Simulation summary

PtIrRh2La6 (R3) by r²SCAN => energy above the ground-state hull 34 meV/atom, cohesive energy 5.50 eV atom⁻¹, total density of states (TDOS) at E_F 0.67 per eV per atom, unrenormalised electronic heat capacity coefficient 15.7 mJ/(mol K²), density ρ 7.85 g cm⁻³, formation energy per atom including spin-orbit coupling -0.758 eV atom⁻¹